Computed values

formula, space group, method, result
ordered LiZnAs0.25P0.75, Cm, r²SCAN+D3(BJ)-ATM, volume of the conventional unit cell 362.4 Å³; number of atoms in the cell 24
TaFePt6, P4/mmm, r2SCAN, unit-cell volume (8 atoms) 121.7 Å³; volume per atom 15.21 Å³
Cs4Pb3GeSb4, Cm, PBEsol, cell volume (Z = 2) 963.3 Å³
NaAgTa2N4, I-4, PBEsol, unit-cell volume (16 atoms) 237.1 Å³
TiGeSi, F222, PBE, volume of the conventional unit cell 364.9 Å³; number of atoms in the cell 24
Ca2Au3As4, P4mm, PBEsol, unit-cell volume 186.4 Å³; number of formula units Z 1
V2Al, Cmcm, PBEsol, volume of the unit cell (Z = 4) 163.4 Å³
NdRhIn2, Cmcm, PBEsol, unit-cell volume (16 atoms) 348.2 Å³
InGaPAs, R3m, r²SCAN+D3(BJ), unit cell volume (hexagonal axes) 287.0 Å³; number of atoms in the cell 12
AlB2-type MgB2, P6/mmm, SevenNet-0 (machine-learned potential), unit-cell volume (Z = 1) 28.82 Å³; volume per atom 9.607 Å³
SrMgSb2, Imm2, r2SCAN, unit cell volume (Z = 4) 485.6 Å³; volume per atom 30.35 Å³
Cu2CdGeS4, I-42m, PBEsol, unit-cell volume 309.5 Å³; number of atoms in the cell 16
Ba3TiSn2O9, P-3m1, PBEsol, volume of the conventional unit cell 202.3 Å³; number of atoms in the cell 15
LiCrPb6S2, Cm, PBEsol, unit-cell volume (Z = 4) 968.8 Å³; volume per atom 24.22 Å³
BaYB12, P4/mmm, r²SCAN+rVV10, unit cell volume 144.6 Å³; number of formula units Z 1
FeIr2Al4, I4/mmm, MACE-MPA-0 (machine-learned potential), unit cell volume 204.2 Å³; number of atoms in the cell 14; volume per atom 14.59 Å³
In6C3Te2S, Cm, revPBE+D3(BJ), volume of the conventional unit cell (Z = 2) 560.8 Å³
K2BaMoWO8, R3m, CHGNet 0.3.0 (machine-learned potential), "unit-cell volume (hexagonal axes, Z = 3) 720.2 Å³; volume per atom 18.47 Å³"
ZrGe2, Cmcm, BEEF-vdW, conventional cell volume (Z = 4) 223.3 Å³
ordered Cu7Ge0.5Si0.5, Amm2, r2SCAN, unit-cell volume 376.3 Å³; number of atoms in the cell 32
Cu2NiV2O8, P2_1/c, r2SCAN, volume of the conventional unit cell 281.3 Å³; number of formula units Z 2
ordered Sr2CaSn0.5Ge0.5S4, C2/m, PBEsol, unit-cell volume 783.0 Å³; number of atoms in the cell 32
UPt5, F-43m, MACE-MPA-0 (machine-learned potential), conventional cell volume 420.3 Å³; number of formula units Z 4
HfNb2Au9, P-3m1, r²SCAN+D3(BJ)-ATM, unit cell volume 214.7 Å³; number of atoms in the cell 12